orthorhombic NiAl3 [Cmcm] | BLYP | D(E) averaged from about 0.2 eV below to about 0.2 eV above E_F 0.294 states/eV per atom